{"formula": "Co2GeSi", "sg": "P2_1/m, No. 11", "xc": "DFT-PBEsol", "magnetic moment [μB/formula unit]": 0.26}
{"formula": "tantalum molybdenum oxide (TaMo2O6)", "sg": "P4_2nm, No. 102", "xc": "DFT-HSE06", "magnetic moment [μB/formula unit]": 0.00}
{"formula": "manganese gallium silicide (MnGaSi)", "sg": "P4/nmm, No. 129", "xc": "DFT-r2SCAN", "magnetic moment [μB/formula unit]": 0.00}
{"formula": "intermetallic Ti5Co4Ga", "sg": "P4/mmm, No. 123", "xc": "DFT-r2SCAN", "magnetic moment [μB/formula unit]": 4.66}
{"formula": "Al2CS", "sg": "I-42d", "xc": "r²SCANh", "magnetic moment [μB/formula unit]": 0.00}
{"formula": "BaSrTh2V4O12", "sg": "Pm, No. 6", "xc": "r²SCAN+U", "magnetic moment [μB/formula unit]": 0.00}
{"formula": "Mg3In2Ge3Te9", "sg": "P3m1", "xc": "r²SCAN+rVV10", "remark": "the magnetic order is undecided", "magnetic moment [μB/formula unit]": 0.59}
{"formula": "gadolinium ruthenium boride (GdRu2B2)", "sg": "Fddd, No. 70", "xc": "DFT-r2SCAN", "magnetic moment [μB/formula unit]": 7.02}